Calculations on CuFeCm2O6 (P21/c) with r2SCAN+U yield a Bader volume averaged over Cu sites of 7.7 Å3, a Bader volume averaged over Fe sites of 7.0 Å3, a Bader basin volume averaged over Cm sites of 16.1 Å3 and a Bader volume averaged over O sites of 11.4 Å3.
Calculations on La3AuIn2 (P4/mmm) with r²SCAN yield a Bader volume averaged over La sites of 25.1 Å3, a Bader volume averaged over Au sites of 31.0 Å3 and a Bader volume averaged over In sites of 35.3 Å3.
Calculations on ordered AgTe₀.₅SeS₀.₅ (Cc, #9) with r2SCAN+rVV10 yield a Bader volume averaged over Ag sites of 20.7 Å3, a Bader volume averaged over Te sites of 23.7 Å3, a Bader volume averaged over Se sites of 26.4 Å3 and a Bader volume averaged over S sites of 24.0 Å3.
With r²SCAN, we obtain for Zn (C2/m) a Bader volume averaged over Zn sites of 14.4 Å3.
With r2SCAN+rVV10, we obtain for rubidium protactinium plutonium selenide (Rb₄Pa₃PuSe₈) (R3̄m, #166) a Bader volume averaged over Rb sites of 28.0 Å3, a Bader volume averaged over Pa sites of 22.9 Å3, a Bader volume averaged over Pu sites of 22.5 Å3 and a Bader volume averaged over Se sites of 36.5 Å3.
Calculations on intermetallic RuPd₂Pt₂ (R3̄m, #166) with r²SCAN yield a Bader volume averaged over Ru sites of 13.3 Å3, a Bader volume averaged over Pd sites of 14.7 Å3 and a Bader volume averaged over Pt sites of 15.6 Å3.
With r2SCAN+rVV10, we obtain for C6H2F4 (C2/c) a Bader volume averaged over C sites of 8.9 Å3, a Bader volume averaged over H sites of 6.0 Å3 and a Bader volume averaged over F sites of 15.1 Å3.
Calculations on intermetallic NiAgBi₂ (P3̄m1, #164) with r²SCAN yield a Bader volume averaged over Ni sites of 14.4 Å3, a Bader volume averaged over Ag sites of 21.0 Å3 and a Bader volume averaged over Bi sites of 27.4 Å3.
With r²SCAN, we obtain for AsP₂O₇ (P1, #1) a Bader volume averaged over As sites of 9.2 Å3, a Bader volume averaged over P sites of 2.8 Å3 and a Bader volume averaged over O sites of 15.2 Å3.
With r2SCAN+rVV10, we obtain for Ta₃Te₄Se₂ (C2/m, #12) a Bader volume averaged over Ta sites of 15.0 Å3, a Bader volume averaged over Te sites of 31.9 Å3 and a Bader volume averaged over Se sites of 27.7 Å3.
Calculations on silver gold bromide (AgAuBr₂) (C2/m, #12) with r2SCAN+rVV10 yield a Bader volume averaged over Ag sites of 19.5 Å3, a Bader volume averaged over Au sites of 24.9 Å3 and a Bader volume averaged over Br sites of 31.8 Å3.
Calculations on CaPd12Sn3 (P4/mmm) with r²SCAN yield a Bader volume averaged over Ca sites of 11.4 Å3, a Bader volume averaged over Pd sites of 16.9 Å3 and a Bader volume averaged over Sn sites of 15.5 Å3.
Calculations on yttrium gold antimonide (Y₅Au₂Sb) (I4/mcm, #140) with r²SCAN yield a Bader volume averaged over Y sites of 18.8 Å3, a Bader volume averaged over Au sites of 35.9 Å3 and a Bader volume averaged over Sb sites of 44.1 Å3.
With r²SCAN, we obtain for ordered Ba₁.₅Ca₀.₅ReN₃ (P3̄m1, #164) a Bader volume averaged over Ba sites of 26.8 Å3, a Bader volume averaged over Ca sites of 12.1 Å3, a Bader volume averaged over Re sites of 23.0 Å3 and a Bader volume averaged over N sites of 18.3 Å3.
Calculations on Ba4GaIr2O10 (Cmc21) with r²SCAN yield a Bader volume averaged over Ba sites of 22.7 Å3, a Bader volume averaged over Ga sites of 7.4 Å3, a Bader volume averaged over Ir sites of 11.3 Å3 and a Bader volume averaged over O sites of 13.1 Å3.
Calculations on intermetallic CrGa₂ (P4/mmm, #123) with r²SCAN yield a Bader volume averaged over Cr sites of 12.3 Å3 and a Bader volume averaged over Ga sites of 19.6 Å3.
Calculations on KVPS5 (C2/m) with r2SCAN+rVV10 yield a Bader volume averaged over K sites of 21.7 Å3, a Bader volume averaged over V sites of 9.2 Å3, a Bader volume averaged over P sites of 10.0 Å3 and a Bader volume averaged over S sites of 29.5 Å3.
Calculations on rubidium neptunium chloride (RbNpCl₅) (C2/c, #15) with r2SCAN+U yield a Bader volume averaged over Rb sites of 29.2 Å3, a Bader volume averaged over Np sites of 18.6 Å3 and a Bader volume averaged over Cl sites of 35.7 Å3.
Calculations on Y3Au2Zn4 (C2/m) with r²SCAN yield a Bader volume averaged over Y sites of 15.8 Å3, a Bader volume averaged over Au sites of 28.7 Å3 and a Bader volume averaged over Zn sites of 19.6 Å3.
Calculations on C₁₅H₆F₄Hg₂N₂O (P2₁, #4) with r2SCAN+rVV10 yield a Bader volume averaged over Hg sites of 25.0 Å3, a Bader volume averaged over C sites of 10.0 Å3, a Bader volume averaged over O sites of 19.1 Å3, a Bader volume averaged over N sites of 20.5 Å3, a Bader volume averaged over H sites of 6.6 Å3 and a Bader volume averaged over F sites of 15.3 Å3.
With r2SCAN+U, we obtain for Ca12Co7FeO24 (P2) a Bader volume averaged over Ca sites of 11.1 Å3, a Bader volume averaged over Co sites of 7.8 Å3, a Bader volume averaged over Fe sites of 8.6 Å3 and a Bader volume averaged over O sites of 12.3 Å3.
Calculations on alpha-NaFeO₂ (R3̄m, #166) with r2SCAN+U yield a Bader volume averaged over Na sites of 7.6 Å3, a Bader volume averaged over Fe sites of 7.7 Å3 and a Bader volume averaged over O sites of 13.6 Å3.
With r2SCAN+rVV10, we obtain for C₁₀H₇F₃N₂O₂ (P2₁, #4) a Bader volume averaged over C sites of 9.5 Å3, a Bader volume averaged over H sites of 6.2 Å3, a Bader volume averaged over O sites of 16.1 Å3, a Bader volume averaged over N sites of 13.7 Å3 and a Bader volume averaged over F sites of 15.1 Å3.
With r²SCAN, we obtain for intermetallic SrZn₂Ga₆ (P4/mmm, #123) a Bader volume averaged over Sr sites of 20.3 Å3, a Bader volume averaged over Zn sites of 19.3 Å3 and a Bader volume averaged over Ga sites of 19.5 Å3.
With r²SCAN, we obtain for Mg4PdAu5 (P4/mmm) a Bader volume averaged over Mg sites of 5.6 Å3, a Bader volume averaged over Pd sites of 16.5 Å3 and a Bader volume averaged over Au sites of 26.6 Å3.
Calculations on cesium lutetium fluoride (CsLuF₄) (Cmcm, #63) with r²SCAN yield a Bader volume averaged over Cs sites of 36.6 Å3, a Bader volume averaged over Lu sites of 11.9 Å3 and a Bader volume averaged over F sites of 17.9 Å3.
With r2SCAN+rVV10, we obtain for C₈H₂₀BNaO₄ (P2₁2₁2, #18) a Bader volume averaged over Na sites of 9.8 Å3, a Bader volume averaged over H sites of 7.4 Å3, a Bader volume averaged over B sites of 1.1 Å3, a Bader volume averaged over C sites of 8.7 Å3 and a Bader volume averaged over O sites of 14.6 Å3.
Calculations on C6H16I2N2Pt (C2/c) with r2SCAN+rVV10 yield a Bader volume averaged over N sites of 7.8 Å3, a Bader volume averaged over H sites of 6.4 Å3, a Bader volume averaged over Pt sites of 22.4 Å3, a Bader volume averaged over C sites of 8.4 Å3 and a Bader volume averaged over I sites of 47.2 Å3.
With r2SCAN+rVV10, we obtain for potassium barium indium iodide (KBa₂InI₆) (R3, #146) a Bader volume averaged over K sites of 23.0 Å3, a Bader volume averaged over Ba sites of 30.1 Å3, a Bader volume averaged over In sites of 33.3 Å3 and a Bader volume averaged over I sites of 59.1 Å3.
Calculations on Zr6RhPt (R-3) with r²SCAN yield a Bader volume averaged over Zr sites of 17.2 Å3, a Bader volume averaged over Rh sites of 27.6 Å3 and a Bader volume averaged over Pt sites of 29.5 Å3.
With r²SCAN, we obtain for nickel vanadium selenide (Ni₃V₂Se₈) (Pbam, #55) a Bader volume averaged over Ni sites of 12.1 Å3, a Bader volume averaged over V sites of 9.4 Å3 and a Bader volume averaged over Se sites of 25.8 Å3.
With r²SCAN, we obtain for intermetallic Sr₂Rh₃CuSn₄ (P4̄m2, #115) a Bader volume averaged over Sr sites of 19.1 Å3, a Bader volume averaged over Rh sites of 24.4 Å3, a Bader volume averaged over Cu sites of 17.7 Å3 and a Bader volume averaged over Sn sites of 23.5 Å3.